Simulation summary

orthorhombic Pd₃B₂ (space group Pmn2₁)
functional: r²SCAN
unit-cell volume (80 atoms): 993.6 Å³
volume per atom: 12.42 Å³

cubic Hf₂PdAg (space group Fm3̄m)
functional: r²SCAN
remark: doubtful
cell volume V: 300.6 Å³
number of formula units Z: 4

tetragonal LaAgMgAl₄ (space group P4/mmm)
functional: SOGGA
unit-cell volume: 144.3 Å³
number of atoms in the cell: 7
volume per atom: 20.62 Å³

Si3C (space group R3m)
functional: DFT-LDA
volume of the unit cell (hexagonal axes): 167.6 Å³
number of atoms in the cell: 12

NiInC (space group Pm)
functional: r²SCAN
cell volume V (Z = 24): 1066 Å³

hexagonal Ti₇V (space group P6̄m2)
functional: GGA-PBEsol
conventional cell volume: 130.2 Å³
number of atoms in the cell: 8

triclinic MnNb₈Mo₃O₃₂ (space group P1)
functional: r²SCAN
volume of the unit cell: 612.9 Å³
number of formula units Z: 1
volume per atom: 13.93 Å³

orthorhombic BaHgTe₂ (space group Pmc2₁)
functional: r2SCAN+rVV10
cell volume V (16 atoms): 599.0 Å³

orthorhombic Cu₂ZnGeS₄ (space group Aem2)
functional: r²SCAN
volume of the conventional unit cell: 593.6 Å³
number of formula units Z: 4

rhombohedral Eu₄MgIn₃ (space group R3̄m)
functional: PET-OMat-S (machine-learned potential)
unit cell volume (hexagonal axes): 749.6 Å³
number of atoms in the cell: 24
volume per atom: 31.23 Å³

SrZrAs2O8 (space group C2/m)
functional: r²SCAN
cell volume V: 359.8 Å³
number of formula units Z: 2

A15 V₃Sb
functional: GGA-PBE
unit-cell volume (Z = 2): 120.0 Å³